- TiPd12Bi3 in P4/mmm: r2SCAN meta-GGA average Bader volume of Ti 9.7 Å³, average Bader volume of Pd 16.6 Å³, average Bader volume of Bi 18.9 Å³
- Cl6 Fr2 Li1 Sb1 in Fm-3m: r2SCAN+rVV10 average Bader volume of Fr 39.9 Å³, average Bader volume of Li 3.8 Å³, average Bader volume of Sb 18.0 Å³, average Bader volume of Cl 31.2 Å³